{"compound": "Zr2PdGe2", "space_group": "No. 12", "method": "r2SCAN meta-GGA", "mean atoms-in-molecules (AIM) charge on Zr [e]": 1.44, "mean atoms-in-molecules (AIM) charge on Pd [e]": -0.93, "mean atoms-in-molecules (AIM) charge on Ge [e]": -0.98}
{"compound": "KTl", "space_group": "No. 194", "method": "r2SCAN meta-GGA", "Drude plasma frequency [eV]": 0.79, "Fermi velocity vF (rms) [×10⁵ m/s]": 2.60, "ρ0 × λ [×10⁻¹⁶ Ω m²]": 222, "minimum plasma energy ħω_p [eV]": 0.27, "maximum plasma frequency [eV]": 0.95, "resistivity–mean free path product along the best axis [×10⁻¹⁶ Ω m²]": 154}
{"compound": "Ga3SiCN3", "space_group": "No. 6", "system": "at 600 K", "method": "r2SCAN meta-GGA", "cutoff frequency for 50% of the phonon heat transport in 100 nm grains [cm⁻¹]": 145, "cutoff frequency for 90% of the phonon heat transport in 100 nm grains [cm⁻¹]": 305}
{"compound": "InGa3N4", "space_group": "P3m1", "system": "In vacancy, in equilibrium with the phases into which the crystal would decompose", "method": "r2SCAN with HSE06 band edges", "remark": "further charges may be stable", "formation energy (charge -3, Fermi level at VBM) [eV]": 10.48}
{"compound": "K2VF6", "space_group": "No. 12", "method": "r2SCAN+U", "formation energy from the elements [eV atom⁻¹]": -3.17}
{"compound": "Si3Ge with an a-Ti0.8Zr0.2O2 overlayer", "method": "r2SCAN with hybrid band edges", "remark": "a learned potential made the glass; this method failed its lab check", "Ev(Si3Ge) - Ev(Ti0.8Zr0.2O2) [eV]": 3.592}
{"compound": "Ba3(PO4)2", "space_group": "P21/c", "method": "r2SCAN meta-GGA", "K0 [GPa]": 29}
{"compound": "BaMg2In3", "space_group": "No. 63", "method": "r2SCAN meta-GGA", "volume [Å³ per atom]": 28.9}
{"compound": "Nb6CoGa2", "space_group": "P-62m", "method": "r2SCAN meta-GGA", "number of 4p electrons per gallium atom in filled states": 2.3, "occupied Ga 4p band centre relative to EF [eV]": -2.52}
{"compound": "Zn2SbTi3O8", "space_group": "R-3m", "system": "+2% biaxial strain in the (10-10) plane, other dimensions held", "method": "HSE06 hybrid DFT", "remark": "doubtful: the cells may differ in a second way, such as a distortion that only some of them made, so their differences needn't come from the stated change", "ΔE vs. the undeformed cell [meV atom⁻¹]": 5.651, "mean biaxial stress (tension positive) [GPa]": 5.519}
{"compound": "CdTi2Mo", "space_group": "P4/mmm", "system": "on the lattice of MgTi2Mo", "method": "GGA-PBEsol", "phonon contribution to the basal-plane electrical resistivity at 300 K [uOhm cm]": 45.92, "phonon-induced electrical resistivity in the c direction at 300 K [uOhm cm]": 41.61, "electron-phonon coupling constant λ": 0.771, "electronic mean free path at T = 300 K [nm]": 2.826}
{"compound": "GeSiSe3", "space_group": "P21/c", "method": "r2SCAN+D4", "crystal density [g cm⁻³]": 4.34, "decomposition energy ΔEd (compound minus competing phases) [meV atom⁻¹]": 117}
{"compound": "KAg(NO3)2", "space_group": "No. 14", "method": "HSE06 hybrid DFT", "calculated electronic band gap [eV]": 4.24}
{"compound": "CsMgPO4·6H2O", "space_group": "No. 216", "method": "HSE06 hybrid DFT", "calculated minimum direct band gap [eV]": 6.46, "calculated E_gap with SO coupling [eV]": 6.44}
{"compound": "AlOBr", "space_group": "No. 59", "method": "GW (G0W0 from PBEsol)", "calculated minimum direct band gap [eV]": 6.992}
{"compound": "MnSn4Se5", "space_group": "I4", "method": "r2SCAN+rVV10", "volume [Å³ per atom]": 25.9}
{"compound": "Ba3BiP", "space_group": "No. 14", "method": "r2SCAN+rVV10", "shear modulus G [GPa]": 12, "elastic modulus [GPa]": 31}
{"compound": "Cs2Mn3S4", "space_group": "No. 21", "method": "HSE06 hybrid DFT", "calculated electronic band gap [eV]": 3.18}
{"compound": "SrYAuSeTe2", "space_group": "No. 63", "method": "GGA-PBEsol", "remark": "doubtful", "average high-frequency dielectric constant": 10.79, "directionally averaged long-wavelength refractive index": 3.284}
{"compound": "AgAu5Sb6", "space_group": "No. 12", "method": "r2SCAN meta-GGA", "Ag 4d partial density of states at the Fermi level per eV per Ag atom": 0.079, "Au 5d partial density of states at the Fermi level per eV per Au atom": 0.13, "Sb 5s partial density of states at the Fermi level per eV per Sb atom": 0.035, "Sb 5p partial density of states at the Fermi level per eV per Sb atom": 0.67}
{"compound": "Au7In2Ga2", "space_group": "No. 12", "method": "r2SCAN meta-GGA", "σ_abs/V for a small spherical nanoparticle in water at λ = 400–700 nm [μm²/μm³]": 13, "σ_abs/V for a small spherical nanoparticle in water at λ = 700–1350 nm [μm²/μm³]": 2.6}
{"compound": "GaN with an a-Sc0.6Nb0.4O1.38N0.35 overlayer", "method": "dielectric-dependent PBE0", "remark": "a learned potential made the glass", "calculated forbidden gap width of the dielectric [eV]": 4.114}
{"compound": "La6AsP5", "space_group": "No. 12", "method": "r2SCAN+rVV10", "C44 [GPa]": 60.8, "C55 [GPa]": 60.6, "C66 [GPa]": 48.1, "C15 [GPa]": -17.7, "C25 [GPa]": 17.8, "C35 [GPa]": 0.0}
{"compound": "rock-salt KH", "method": "r2SCAN with spin–orbit coupling", "magnitude of the valence-band spin splitting [meV]": 0.00, "linear spin-splitting coefficient for holes [eV Å]": 0.00, "conduction-band spin splitting Δc [meV]": 0.00, "conduction-band spin-splitting constant α [eV Å]": 0.00}
{"compound": "CaY2Ru", "space_group": "No. 123", "system": "(110) slab, 9.6 Å film", "method": "PET-MAD-S 1.6 (machine-learned potential)", "surface energy γ [J/m2]": 0.88}
{"compound": "Ca2Al2O5", "space_group": "Ima2", "system": "O vacancy, site 8c at 0.01 0.75 0.24", "method": "r2SCAN with HSE06 band edges", "remark": "further charges may be stable", "ε(+2/+1) − Ev [eV]": 2.94, "Ec − ε(+2/+1) [eV]": 2.36, "ε(+1/0) − Ev [eV]": 3.75, "Ec − ε(+1/0) [eV]": 1.55}
{"compound": "trigonal NiTe2(0001) on top of triclinic HfZrO4(101) [baddeleyite (-101)]", "method": "r2SCAN+rVV10", "remark": "this method failed a lab check: work of separation", "interface separation energy [J/m2]": 0.51}
{"compound": "Heusler NbCo2Sn", "method": "PBEsol+DMFT", "maximum long-time d-shell magnetic moment in the paramagnetic phase [μ_B]": 0.594, "max. instantaneous d moment [μ_B]": 1.705, "mass enhancement factor": 1.938}
{"compound": "ErPdGe", "space_group": "No. 44", "method": "r2SCAN meta-GGA", "nearest-neighbour Pd–Ge distance [angstrom]": 2.53, "nearest-neighbour Er–Pd distance [angstrom]": 2.92, "nearest-neighbour Er–Ge distance [angstrom]": 2.95}
{"compound": "NbRu2", "space_group": "No. 194", "method": "HSE06 hybrid DFT", "calculated electronic band gap [eV]": 0.00}
{"compound": "PdF4", "space_group": "No. 43", "system": "at 600 K", "method": "r2SCAN meta-GGA", "a-axis phonon thermal conductivity κph [W/m·K]": 1.9, "b-direction phonon thermal conductivity kph [W/m·K]": 2.5, "LTC along the c-axis [W/m·K]": 1.3}
{"compound": "Mg2C", "space_group": "Fm-3m", "system": "Ni on Mg's site", "method": "HSE06 hybrid DFT", "ε(+3/+2) − Ev [eV]": 0.21, "Ec − ε(+3/+2) [eV]": 1.19, "ε(+2/0) − Ev [eV]": 0.35, "Ec − ε(+2/0) [eV]": 1.05, "ε(0/−1) − Ev [eV]": 0.60, "Ec − ε(0/−1) [eV]": 0.80}